Computed values

1. CoNb3S6 (cobalt niobium sulfide) (P6322, No. 182), (10-10) surface, terminated by a half layer of Nb2S4 over CoNb2S4: DFT (r2SCAN) surface energy γ 1.45 J m⁻²
2. ordered Sn0.25Ge0.75Se2O6 (P21/c, No. 14), (010) surface: r2SCAN+rVV10 surface energy γ 0.95 J m⁻²
3. intermetallic Ca2MgPd2 (Immm, No. 71), (100) surface, 10.8 Å film: SCAN+rVV10 (remark: doubtful: it includes the strain energy of another functional's geometry) surface energy γ 1.10 J m⁻²
4. ZnMo2O4 (zinc molybdenum oxide) (Fd-3m, No. 227), (101) surface: r2SCAN+U surface energy γ 1.64 J m⁻²